Computed values

formula, space group, method, remark, result
Ta41Sb8Se8, P4/mmm, r2SCAN meta-GGA, the magnetic order is undecided, magnetic moment 0.00 μB per formula unit
monoclinic Co3Se4, C2/m, DFT (PBEsol), -, net magnetic moment 0.30 μB per formula unit
orthorhombic Mn2VF6, Pbcn, r2SCAN meta-GGA, -, total spin moment per formula unit 0.00 μB
monoclinic LaY2Co4Pb2, C2/m, DFT (PBEsol), another spin order may be lower, net moment 1.35 μB/formula unit
orthorhombic Lu3SbO7, Cmcm, r2SCANh, -, total spin moment 0.00 μB per formula unit
Tl7Bi5, Cm, r2SCAN+rVV10, -, magnetic moment per formula unit 0.00 μB
hexagonal Mn5Si3, P63/mcm, HSE06+D3, -, magnetic moment per formula unit 15.43 μB
monoclinic VMoCl4, P2/m, WC, doubtful; another spin order may be lower, total magnetic moment per formula unit 1.62 μB
orthorhombic Rb2MnBr4, Fmmm, revTPSS, -, magnetic moment 0.00 μB per formula unit
Sn2Ge, R3m, r2SCAN meta-GGA, -, total magnetic moment per formula unit 0.00 μB
orthorhombic KLa4Ti12Bi18, Fmm2, r2SCAN+rVV10, the magnetic order is undecided, magnetic moment 1.07 μB/formula unit
tetragonal SrLa2FeO5, I4/mcm, DFT (PBE), -, M_tot 4.00 μB per formula unit